Calculated properties

Within r2SCAN+DMFT at 600 K with a fixed double counting, paramagnetic, cubic As1 Ni7 in Fm$\bar{3}$m (double counting: fixed, bands: r2scan, kelvin: 600) is found to have an E$_{g}$ (DMFT, paramagnetic) of 0.0 eV.